Calculated properties

HISS run on CuCr2IO6 [#146] finished: calculated VBM–CBM gap = 2.63 eV